DFT results

compound & symmetry & functional & density of states within about 0.4 eV of the Fermi energy [states/eV per atom] & alloy formation enthalpy from the Pm$\bar{3}$m parent compounds NbRh$_{3}$ and NbCo$_{3}$ [meV atom⁻¹] \\
\hline
RhCo$_{5}$Nb$_{2}$ & I4/mmm, No. 139 & HSE06 & 0.415 & 29.95 \\